| Formula | Symmetry | Theory | Remark | Result |
|---|---|---|---|---|
| ZnAgCu | I4mm | GGA-PBEsol | - | unit-cell volume 82.95 Å³; number of formula units Z 2 |
| Ti2NiB2 | P4/mbm | optB86b-vdW | - | cell volume V 103.5 Å³; number of formula units Z 2 |
| Rb₂Mg₃Br₈ | C2/m | r2SCAN+rVV10 | - | cell volume 845.0 Å³; number of atoms in the cell 26 |
| D019 Mg₀.₂₅Cd₀.₇₅ | - | PET-OMat-S (machine-learned potential) | - | cell volume (8 atoms) 176.2 Å³ |
| Ba4AlInSn2As2 | Pm | vdW-DF | - | volume of the conventional unit cell (10 atoms) 393.8 Å³ |
| TiVSi2 | Cmmm | PET-MAD-S 1.6 (machine-learned potential) | - | unit-cell volume (8 atoms) 108.7 Å³ |
| boron antimonide (BSb) | P4₂/mnm | HSE06 | - | unit-cell volume 150.8 Å³; number of formula units Z 4; volume per atom 18.85 Å³ |
| Tl₂In₃P₃S₃ | Pm | r²SCAN | - | volume of the unit cell (Z = 1) 302.0 Å³; volume per atom 27.45 Å³ |
| TbNi₆Si₄ | P6̄m2 | r²SCAN | - | unit cell volume 136.9 Å³; number of atoms in the cell 11 |
| LuOBiS₂ | P4/nmm | r2SCAN+D3(BJ) | - | unit cell volume (Z = 2) 207.6 Å³ |
| KBr₂Cl | P2₁/m | r²SCAN | - | unit-cell volume (8 atoms) 287.4 Å³ |
| TlCuO | I4̄ | r2SCAN+rVV10 | - | volume of the unit cell 435.6 Å³; number of formula units Z 8 |
| Ta₄InC₂ | Cmcm | r²SCAN | - | conventional cell volume 410.8 Å³; number of atoms in the cell 28; volume per atom 14.67 Å³ |
| Be2MnO3 | Cc | r2SCAN+U | - | unit cell volume (24 atoms) 208.6 Å³; volume per atom 8.690 Å³ |
| CdGeIn2O5 | P3m1 | rev-vdW-DF2 | - | unit cell volume 122.2 Å³; number of formula units Z 1 |
| K2CaYbSb2 | P-4m2 | r2SCAN+rVV10 | - | unit cell volume 227.5 Å³; number of formula units Z 1 |
| TaIr₂B₄ | Immm | r²SCAN | - | volume of the conventional unit cell 135.8 Å³; number of atoms in the cell 14 |
| Na₂TaNbS₆ | R3 | r²SCAN | - | unit cell volume (hexagonal axes) 646.0 Å³; number of formula units Z 3; volume per atom 21.53 Å³ |
| Ta₃W₃Li₄ | Amm2 | MACE-MPA-0 (machine-learned potential) | doubtful: it relaxed to a cell whose proportions differ from the given one's by over 8% | unit-cell volume (Z = 2) 329.6 Å³ |
| Cs₃KRb₂Au₃Br₃ | Cm | PET-MAD-S 1.6 (machine-learned potential) | - | cell volume V (24 atoms) 1047 Å³; volume per atom 43.63 Å³ |
| Cu2HgSiSeTe3 | Cm | GGA-PBEsol | - | unit cell volume (Z = 2) 416.2 Å³; volume per atom 26.01 Å³ |
| Cs₂SnS₂ | C2/m | r²SCAN | - | cell volume (Z = 4) 841.6 Å³; volume per atom 42.08 Å³ |
| ThP₂ | Pnma | r2SCAN+rVV10 | - | cell volume V (Z = 4) 261.6 Å³ |
| Zr₂Pb₂CGe₃ | Pmm2 | GGA-PBEsol | - | unit cell volume (8 atoms) 204.1 Å³ |
| CaPd₂Ge₂ | I4/mmm | MACE-MPA-0 (machine-learned potential) | - | unit cell volume 192.3 Å³; number of atoms in the cell 10; volume per atom 19.23 Å³ |
| cubic lanthanum dihydride | - | r²SCAN | - | cell volume V 181.9 Å³; number of formula units Z 4 |
| Ca2AlNbO6 | Fm-3m | HSE06 | - | unit cell volume (Z = 4) 448.7 Å³; volume per atom 11.22 Å³ |
| K₂LaBiSe₄ | P2/m | GGA-PBEsol | - | cell volume 244.5 Å³; number of formula units Z 1 |
| AgAu | Pmma | optB88-vdW | - | conventional cell volume 71.19 Å³; number of formula units Z 2 |
| fluorite-type tin(IV) oxide | Fm3̄m | r2SCAN+D3(BJ)-ATM | - | cell volume (12 atoms) 129.4 Å³ |
| PbGeCl₄ | C2/m | GGA-PBE | - | unit-cell volume 320.6 Å³; number of formula units Z 2 |
| hexagonal Sc₃In | - | revPBE+D3 | - | unit-cell volume (8 atoms) 175.5 Å³ |